Calculated properties

| Formula | Symmetry | System | Functional | Result |
|---|---|---|---|---|
| GeH on MoSi2N4 | - | - | r2SCAN+rVV10 with HSE06 band edges | conduction band offset ΔEc (positive if lower in MoSi2N4) 0.395 eV |
| Ti2VPtN | P4/mmm | (110) plane strained biaxially by -1% | r2SCAN meta-GGA | cell length a 4.122 Å; c 3.805 Å; crystal density 9.142 g/cm^3; average nearest-neighbor distance 2.146 Å; smallest first-neighbour distance of nitrogen 1.902 Å; maximum first-shell N–neighbour separation r_max 2.061 Å |